Computed values

crystal & space group & functional & result \\
\hline
Cu2HfSe3 & P21/m & PET-OMat-S+D3(BJ) (machine-learned potential) & unit cell volume 243.7 Å³; number of atoms in the cell 12; volume per atom 20.31 Å³ \\
hafnium cobalt boride HfCo$_4$B$_4$ & I4$_1$/acd & DFT-r2SCAN & cell volume 660.2 Å³; number of formula units Z 8; volume per atom 9.170 Å³ \\
hafnium oxide HfO & P$\bar{6}$2m & DFT-r2SCAN & cell volume 74.64 Å³; number of atoms in the cell 6 \\
barium gold indium oxide BaAuInO$_4$ & P$\bar{1}$ & DFT-r2SCAN & volume of the unit cell 234.8 Å³; number of atoms in the cell 14 \\
Sr2CaMgCu4P4 & C2/m & DFT-r2SCAN & unit cell volume 448.7 Å³; number of atoms in the cell 24; volume per atom 18.70 Å³ \\
LaWO4 & I41/a & DFT-PBEsol & volume of the unit cell 334.8 Å³; number of formula units Z 4 \\
V6Pd7Ga16 & Fm-3m & DFT-PBE & volume of the conventional unit cell (116 atoms) 1848 Å³; volume per atom 15.93 Å³ \\
La$_2$GeSiO$_7$ & Cm & SevenNet-0+D3(BJ) (machine-learned potential) & cell volume (22 atoms) 336.7 Å³; volume per atom 15.30 Å³ \\
Zr5NbAu2 & P-4m2 & OFR2 & conventional cell volume (Z = 1) 159.0 Å³ \\
Nb-Ga compound NbGa$_3$ & I4/mmm & DFT-PBE & unit cell volume 129.0 Å³; number of formula units Z 2 \\
simple hexagonal Si & P6/mmm & r2SCAN+rVV10 & cell volume V (1 atom) 14.87 Å³ \\
holmium gold antimonide Ho$_3$Au$_4$Sb$_4$ & I$\bar{4}$2m & DFT-r2SCAN & conventional cell volume (22 atoms) 572.0 Å³ \\